MgCu2Te2 (R-3m) was studied in PBEsol, where its softest optical mode frequency at q = 0 (negative if unstable) equals 43.07 cm⁻¹.